DFT results

SrTh(BO3)2 (space group Pmn2_1, no. 31)
functional: HSE06
cell volume V: 245.2 Å³
number of formula units Z: 2
volume per atom: 12.26 Å³

AgZn2F5 (space group Cmcm)
functional: r2SCAN
cell volume (Z = 4): 411.8 Å³
volume per atom: 12.87 Å³

KGdTe2 (space group R-3m, no. 166)
functional: r2SCAN
volume of the conventional unit cell (hexagonal axes): 436.1 Å³
number of formula units Z: 3

NiGa2SnO6 (space group R3, no. 146)
functional: r2SCAN+U
cell volume V (hexagonal axes, 30 atoms): 311.1 Å³